Simulation summary

We ran PBEsol on HfNbIn (space group I4mm) and found that its density of states within about 0.2 eV of the Fermi level is 1.071 states/eV per atom, its mean Fermi velocity is 2.417 10⁵ m/s, its Drude plasma energy (mean over directions) is 3.262 eV, its Drude plasma energy (in the basal plane) is 3.467 eV, its Drude plasma energy (along c) is 2.807 eV and its resistivity times mean free path, ρλ (mean over directions) is 13.51 10⁻¹⁶ Ω m².